Computed values

2H-PbI2, holes by HSE06 with spin–orbit coupling -> peak thermoelectric power factor per relaxation time at 300 K for a thermopower magnitude of 100 μV/K or more 16 ×10¹⁰ W/(m K² s)